Simulation summary

Q: What does DFT-r2SCAN give for FeC2N2Se2 (C2/m, #12) (remark: not the ground state)?
A: The net moment is 4.00 μB/formula unit.

Q: What does DFT-r2SCAN give for PtB (platinum monoboride) (P63/mmc, #194)?
A: The magnetic moment per formula unit is 0.00 μB.

Task: estimate the vdW-DF3-opt2 result for CdI2-type palladium ditelluride.
Answer: total moment μ_tot 0.00 μB per formula unit

Task: estimate the DFT-r2SCAN result for Mg2V3FeO8 (C2/m, #12) (remark: another spin order may be lower).
Answer: total moment μ_tot 3.00 μB per formula unit

Task: estimate the DFT-r2SCAN result for LiMgHgIn (F-43m).
Answer: total moment μ_tot 0.00 μB per formula unit

Q: What does DFT-PBEsol give for ZrMnPd6 (P4/mmm) (remark: other calculations of this phase find no net moment)?
A: The total magnetic moment per formula unit is 4.16 μB.

Q: What does rev-vdW-DF2 give for 2H-tin(IV) sulfide?
A: The total magnetic moment is 0.00 μB per formula unit.

Q: What does AM05 give for Ba2CoCuO6 (P-3m1, #164)?
A: The total magnetic moment per formula unit is 0.02 μB.

Q: What does r2SCAN+rVV10 give for SrPb4Te5 (R-3m, #166)?
A: The magnetic moment per formula unit is 0.00 μB.

Q: What does DFT-HSE06 give for LuCoF6 (R-3, #148) (remark: another spin order may be lower)?
A: The net magnetic moment is 4.0 μB/formula unit.

Q: What does DFT-PBEsol give for NbW3CrN5 (P3m1, #156) (remark: another spin order may be lower)?
A: The total spin moment is 0.59 μB/formula unit.

Q: What does HSEsol give for Zn8GaSi7Sb16 (I-4, #82)?
A: The net moment per formula unit is 0.00 μB.

Task: estimate the DFT-r2SCAN result for Sc2B (R-3m, #166).
Answer: magnetic moment per formula unit 0.00 μB

Task: estimate the DFT-r2SCAN result for double perovskite Ba2CaMoO6.
Answer: magnetic moment 0.00 μB/formula unit

Task: estimate the r2SCAN-L result for Ti2CoN2 (I4/mmm) (remark: doubtful; another spin order may be lower).
Answer: net magnetic moment 0.67 μB/formula unit

Task: estimate the DFT-HSE06 result for LaV3O9 (P21/m).
Answer: total spin moment 0.00 μB/formula unit

Task: estimate the r2SCAN+U result for La2NiCoO6 (P21/c, #14).
Answer: magnetic moment 3.0 μB/formula unit

Q: What does DFT-r2SCAN give for NiIr3Si2 (P-4m2, #115)?
A: The magnetic moment per formula unit is 0.00 μB.

Q: What does HSE06+D3 give for Th2IrCl2 (P-3m1)?
A: The total magnetic moment per formula unit is 0.8 μB.

Task: estimate the DFT-r2SCAN result for Ti2Mn2RhIrSi2 (P-4m2, #115).
Answer: total magnetic moment 0.00 μB per formula unit

Q: What does DFT-PBEsol give for CuAl2-type iron distannide (remark: not the ground state)?
A: The magnetic moment is 1.38 μB/formula unit.

Q: What does DFT-r2SCAN give for chalcopyrite AgGaS2 (I-42d)?
A: The magnetic moment per formula unit is 0.00 μB.

Task: estimate the DFT-HSE06 result for Be5Si2N6 (C2).
Answer: magnetic moment 0.00 μB per formula unit

Q: What does DFT-r2SCAN give for UNiGa5 (P4/mmm, #123) (remark: not the ground state; doubtful)?
A: The magnetic moment is 2.30 μB per formula unit.

Task: estimate the DFT-PBEsol result for AuFeI4 (I-4, #82) (remark: not the ground state).
Answer: total spin moment 4.86 μB/formula unit

Task: estimate the DFT-r2SCAN result for Cs2Bi2ZrO6 (R-3, #148).
Answer: total magnetic moment 0.00 μB per formula unit

Task: estimate the DFT-r2SCAN result for HfTiAu10Zn8 (I4/mmm, #139) (remark: doubtful: two programs disagree under PBEsol; another spin order may be lower).
Answer: magnetic moment per formula unit 1.62 μB

Q: What does DFT-r2SCAN give for ErOsSi (P4/nmm) (remark: 4f moments left out)?
A: The net moment per formula unit is 0.00 μB.

Task: estimate the DFT-r2SCAN result for Rb2Ca(CO3)2 (R-3m, #166).
Answer: total moment μ_tot 0.00 μB per formula unit

Task: estimate the DFT-HSE06 result for BaLa2MgO5 (Immm, #71).
Answer: total magnetic moment 0.00 μB/formula unit

Q: What does DFT-r2SCAN give for HfRe (Pm-3m, #221)?
A: The magnetic moment per formula unit is 0.00 μB.

Q: What does DFT-r2SCAN give for Ca2Au2Bi (Cmmm)?
A: The net magnetic moment is 0.00 μB/formula unit.